First-principles data

| Formula | Space group | Theory | Result |
|---|---|---|---|
| rock-salt AsGa | - | PBEsol+D3 | conventional cell volume (Z = 4) 147.5 Å³ |
| cubic AuAgZnIn intermetallic | F-43m, no. 216 | PET-OMAD-S (machine-learned potential) | cell volume V 278.0 Å³; number of formula units Z 4 |
| orthorhombic Br3ClCo2 | Pmm2, no. 25 | r²SCAN+U+rVV10 | conventional cell volume (6 atoms) 162.1 Å³ |
| tetragonal SrCu4Sn2 intermetallic | I4/mcm, no. 140 | HISS | unit cell volume (Z = 4) 525.0 Å³ |
| ScCl3 | R-3 | PBE | unit-cell volume (hexagonal axes) 743.5 Å³; number of atoms in the cell 24; volume per atom 30.98 Å³ |
| orthorhombic rubidium gold sulfide RbAuS | Cmcm, no. 63 | PBE | unit-cell volume 391.2 Å³; number of formula units Z 4; volume per atom 32.60 Å³ |
| orthorhombic YGa5 intermetallic | Cmmm, no. 65 | r2SCAN | conventional cell volume 225.0 Å³; number of atoms in the cell 12 |
| orthorhombic zirconium silver germanide Zr2Ag3Ge | Pmm2, no. 25 | HSE06 | conventional cell volume (Z = 1) 111.0 Å³ |